Computed values

r²SCAN predicts that uranium zirconium carbide (UZr3C4) [No. 221] (remark: the magnetic order is undecided) has a total spin moment of 0.00 μB/formula unit.

rSCAN predicts that rutile CrO2 [No. 136] has a total spin moment of 2.00 μB/formula unit.

r²SCAN gives palladium copper antimonide (Pd5Cu2Sb) [No. 139] a total spin moment of 0.00 μB/formula unit.

SOGGA predicts that PtCo4 intermetallic [No. 87] has a total spin moment of 7.01 μB/formula unit.